Computed values

Within PBE, TiO2 (P63/mmc) is found to have a unit-cell volume (12 atoms) of 296.7 Å³. Co6NbTe4 (P4/mmm) was studied in r2SCAN, where its unit-cell volume equals 216.8 Å³ and its number of formula units Z equals 1. Within r2SCAN, SrMgPd2Ga (I-4m2) is found to have a unit-cell volume (10 atoms) of 208.6 Å³. Within PBEsol, ErTi2Ga4 (I4/mmm) is found to have a unit-cell volume (Z = 2) of 239.3 Å³. Within rVV10, WMoS3Se (P3m1) is found to have a unit-cell volume of 230.8 Å³, a number of formula units Z of 2 and a volume per atom of 19.24 Å³. CdInSbTe (R3m) was studied in HSE06+D3, where its unit-cell volume (hexagonal axes, Z = 3) equals 401.6 Å³. Within r²SCAN+rVV10, Dy2S3 (Pnma) is found to have a unit-cell volume (Z = 4) of 425.0 Å³. Ba3Mg3Pd3ZnCd2 (Cm) was studied in HSE12s, where its unit-cell volume (Z = 2) equals 681.8 Å³ and its volume per atom equals 28.41 Å³. BaAl2ZrO6 (R32) was studied in rigid-ion Morse (force field), where its unit-cell volume (hexagonal axes, Z = 3) equals 327.7 Å³. LiY4ZnSi2 (I4/mcm) was studied in r2SCAN, where its unit-cell volume (32 atoms) equals 757.4 Å³ and its volume per atom equals 23.67 Å³. LiNbO3-type PbNiO3 was studied in r²SCAN+U, where its unit-cell volume (hexagonal axes) equals 355.2 Å³, its number of formula units Z equals 6 and its volume per atom equals 11.84 Å³. Within PBE0, Ba3GeS5 (Pnma) is found to have a unit-cell volume (Z = 4) of 1005 Å³ and a volume per atom of 27.92 Å³.